- linnaeite (Co3S4): optB86b-vdW conventional cell volume 790.7 Å³, number of atoms in the cell 56, volume per atom 14.12 Å³
- In2PAs in Cm, #8: GGA-PBE conventional cell volume 667.4 Å³, number of formula units Z 6
- Cs2RbAuC4N4 in Cc, #9: HISS+SOC conventional cell volume 1191 Å³, number of formula units Z 4
- MoMnFeZn in F-43m: WC conventional cell volume (16 atoms) 194.2 Å³
- FePtB2 in Amm2, #38: GGA-PBEsol conventional cell volume 73.90 Å³, number of formula units Z 2
- Sr2InTaO6 in Fm-3m, #225: HSE conventional cell volume (40 atoms) 544.5 Å³
- Hf2Rh4NiPd in Cmmm, #65: GGA-PBEsol conventional cell volume 231.6 Å³, number of atoms in the cell 16, volume per atom 14.48 Å³
- SnSiO4 in P21, #4: rigid-ion Morse (force field) (remark: doubtful: it relaxed to a cell whose proportions differ from the given one's by over 8%) conventional cell volume 174.1 Å³, number of formula units Z 2
- V3Mn4Ga in R-3m, #166: GGA-PBEsol conventional cell volume (hexagonal axes, Z = 3) 278.5 Å³, volume per atom 11.60 Å³
- K3Ti2ON3 in Pnma: r²SCAN conventional cell volume (36 atoms) 685.1 Å³, volume per atom 19.03 Å³
- Mg10GdY in C2/m, #12: HSE03 conventional cell volume 595.2 Å³, number of formula units Z 2
- cubic double perovskite Ba2ZnWO6: vdW-DF3-opt2 conventional cell volume 536.0 Å³, number of formula units Z 4
- Cu3Rh in Pm-3m, #221: PET-MAD-S 1.6 (machine-learned potential) conventional cell volume 48.65 Å³, number of atoms in the cell 4, volume per atom 12.16 Å³
- ordered In0.75Ga0.25N in Pm, #6: DFT-LDA conventional cell volume (8 atoms) 113.5 Å³
- In3Na5O4 in Pm: GGA-PBEsol conventional cell volume 227.7 Å³, number of formula units Z 1
- Zr2Ti3Bi2 in C2/m, #12: r²SCAN conventional cell volume 305.1 Å³, number of atoms in the cell 14, volume per atom 21.79 Å³